Calculated properties

Task: estimate the r2SCAN meta-GGA result for SrAg6Sn6 (space group No. 71).
Answer: imaginary part of the dielectric constant due to interband transitions at 3 eV 13 and imaginary part of the dielectric constant due to interband transitions at 5 eV 3.6

Q: What does r2SCAN meta-GGA give for Pd5Cu2Ag (space group No. 139)?
A: The imaginary part of the dielectric constant due to interband transitions at 0.5 eV is 53, the imaginary part of the dielectric constant due to interband transitions at 0.75 eV is 32, the imaginary part of the dielectric constant due to interband transitions at 1 eV is 30, the imaginary part of the dielectric constant due to interband transitions at 1.25 eV is 26, the imaginary part of the dielectric constant due to interband transitions at 1.5 eV is 21 and the imaginary part of the dielectric constant due to interband transitions at 2 eV is 16.

Task: estimate the r2SCAN meta-GGA result for Ti2Co2Pd (space group No. 127).
Answer: imaginary part of the dielectric constant due to interband transitions at 3 eV 25 and imaginary part of the dielectric constant due to interband transitions at 5 eV 8.9

Task: estimate the r2SCAN meta-GGA result for Sr2NiAuAs2 (space group No. 187).
Answer: imaginary part of the dielectric constant due to interband transitions at 0.5 eV 7.8, imaginary part of the dielectric constant due to interband transitions at 0.75 eV 12, imaginary part of the dielectric constant due to interband transitions at 1 eV 9.8, imaginary part of the dielectric constant due to interband transitions at 1.25 eV 11, imaginary part of the dielectric constant due to interband transitions at 1.5 eV 10 and imaginary part of the dielectric constant due to interband transitions at 2 eV 7.3